[r2SCAN+U] ZnVO3 (Cmcm): heat capacity C_v at 50 K = 15.0 J/(mol K), heat capacity C_v at 100 K = 40.5 J/(mol K), heat capacity C_v at 200 K = 75.0 J/(mol K), heat capacity C_v at 298 K = 93.5 J/(mol K), heat capacity C_v at 600 K = 114.5 J/(mol K), heat capacity C_v at 1000 K = 120.5 J/(mol K)
[r2SCAN+DMFT at 600 K with a fixed double counting] TiMnFeAl (F-43m), double counting: fixed, bands: r2scan, kelvin: 600: magnetic-ion share of the DMFT DOS at the gap edge where that share is smaller (0 if gapless or if a wide band sets the gap) = 0.00 %, electronic heat capacity coefficient by DMFT = 47.6 mJ/(mol K²)
[DFT-r2SCAN] NiGaS2 (I212121): formation energy relative to the convex hull = 48 meV atom⁻¹, E_coh = 3.97 eV atom⁻¹, N(E_F) = 0.06 per eV per atom, bare Sommerfeld coefficient = 0.60 mJ/(mol K²), mass density = 4.45 g/cm3
[DFT-PBEsol] CsCl-type LuHg (Pm-3m): linear CTE α_avg (300 K) = 13.14 ×10⁻⁶ K⁻¹, average Grüneisen parameter at 300 K = 1.787, C_p(300 K) = 51.38 J/(mol K), S_298.15 = 106.24 J/(mol K)
[r2SCAN+rVV10] La4GaSe3 (Pm-3m): formation energy relative to the convex hull = 0.0 meV atom⁻¹, E_coh = 5.41 eV atom⁻¹, N(E_F) = 0.29 per eV per atom, bare Sommerfeld coefficient = 5.36 mJ/(mol K²), mass density = 6.23 g/cm3
[DFT-r2SCAN] Ru2ZrSn (Fm-3m): formation energy relative to the convex hull = 0.0 meV atom⁻¹, E_coh = 6.04 eV atom⁻¹, N(E_F) = 0.02 per eV per atom, bare Sommerfeld coefficient = 0.20 mJ/(mol K²), mass density = 10.28 g/cm3, ΔE_f with SOC = -0.653 eV atom⁻¹
[r2SCAN, quasi-harmonic to first order, at constant pressure, with the electrons' part, if any] Lu2ZrO5 (Cmc2_1): C_P (r²SCAN, T = 300 K) = 158.4 J/(mol K)
[PBEsol+DMFT] CaTi2Pt2 (I4/mmm): γ = 8.550 mJ/(mol K²)
[DFT-PBEsol] RuRh (P-6m2): S_298.15 = 58.64 J/(mol K)
[DFT-r2SCAN] KAu4In6 (P-6m2): formation energy relative to the convex hull = 7 meV atom⁻¹, E_coh = 2.97 eV atom⁻¹, N(E_F) = 0.31 per eV per atom, bare Sommerfeld coefficient = 8.0 mJ/(mol K²), mass density = 9.82 g/cm3, ΔE_f with SOC = -0.343 eV atom⁻¹
[PBEsol+DMFT] LaTiC (Pmmn): γ = 9.096 mJ/(mol K²)
[DFT-r2SCAN] CrPd2Pt8 (C2/m): formation energy relative to the convex hull = 9 meV atom⁻¹, E_coh = 5.34 eV atom⁻¹, N(E_F) = 1.32 per eV per atom, bare Sommerfeld coefficient = 34.1 mJ/(mol K²), mass density = 18.33 g/cm3, ΔE_f with SOC = -0.142 eV atom⁻¹
[DFT-r2SCAN] Mn4Rh3Pt (R-3m): formation energy relative to the convex hull = 0.0 meV atom⁻¹, E_coh = 4.88 eV atom⁻¹, N(E_F) = 0.31 per eV per atom, bare Sommerfeld coefficient = 5.76 mJ/(mol K²), mass density = 10.52 g/cm3, ΔE_f with SOC = -0.510 eV atom⁻¹
[PBEsol+DMFT] Sc3TiIr4 (P4/mmm): γ = 8.088 mJ/(mol K²)
[DFT-r2SCAN] Cu5Ga3 (Cmcm): formation energy relative to the convex hull = 53 meV atom⁻¹, E_coh = 3.56 eV atom⁻¹, N(E_F) = 0.18 per eV per atom, bare Sommerfeld coefficient = 3.52 mJ/(mol K²), mass density = 8.62 g/cm3
[DFT-r2SCAN] Ir2Al5 (P6_3/mmc): formation energy relative to the convex hull = 0.0 meV atom⁻¹, E_coh = 5.42 eV atom⁻¹, N(E_F) = 0.08 per eV per atom, bare Sommerfeld coefficient = 1.40 mJ/(mol K²), mass density = 7.99 g/cm3, ΔE_f with SOC = -0.802 eV atom⁻¹
[DFT-r2SCAN] LaCu2Si2 (I4/mmm): heat capacity C_v at 50 K = 30.5 J/(mol K), heat capacity C_v at 100 K = 70.5 J/(mol K), heat capacity C_v at 200 K = 104.0 J/(mol K), heat capacity C_v at 298 K = 114.5 J/(mol K), heat capacity C_v at 600 K = 122.0 J/(mol K), heat capacity C_v at 1000 K = 123.5 J/(mol K)
[DFT-r2SCAN] Sr3Ag8 (Immm): formation energy relative to the convex hull = 45 meV atom⁻¹, E_coh = 2.78 eV atom⁻¹, N(E_F) = 0.36 per eV per atom, bare Sommerfeld coefficient = 9.2 mJ/(mol K²), mass density = 6.77 g/cm3
[r2SCAN, harmonic] CsNb4O10 (P-1): ratio of upper to lower edge energy of the lowest-energy phonon gap with the r2SCAN meta-GGA (taken as 1 if gapless) = 1.06, phonon zero-point energy computed with the r2SCAN functional = 64.0 meV atom⁻¹, phonon entropy at 298 K calculated with r2SCAN = 336 J/(mol K)
[r2SCAN+rVV10] melt-quenched amorphous Ag21Te79 (remark: a learned potential made the glass): vibrational entropy at 300 K = 6.21 k_B per atom, zero-point energy per atom = 15.7 meV atom⁻¹
[PBEsol+DMFT] NiAs-type titanium arsenide (TiAs), 8 GPa: γ = 4.608 mJ/(mol K²)
[DFT-r2SCAN] MgAuGa (F-43m): formation energy relative to the convex hull = 21 meV atom⁻¹, E_coh = 3.08 eV atom⁻¹, N(E_F) = 0.37 per eV per atom, bare Sommerfeld coefficient = 2.64 mJ/(mol K²), mass density = 8.13 g/cm3, ΔE_f with SOC = -0.449 eV atom⁻¹
[DFT-r2SCAN] Ruddlesden-Popper K3Zn2F7: vibrational entropy S_vib at T = 50 K = 28 J/(mol K), vibrational entropy S_vib at T = 100 K = 107 J/(mol K), vibrational entropy S_vib at T = 200 K = 251 J/(mol K), vibrational entropy S_vib at T = 298 K = 354 J/(mol K), vibrational entropy S_vib at T = 600 K = 552 J/(mol K), vibrational entropy S_vib at T = 1000 K = 703 J/(mol K)
[r2SCAN+rVV10] amorphous Si65Sr21Al14 oxynitride with 40% N (remark: a learned potential made the glass): vibrational entropy at 300 K = 1.78 k_B per atom, zero-point energy per atom = 95.9 meV atom⁻¹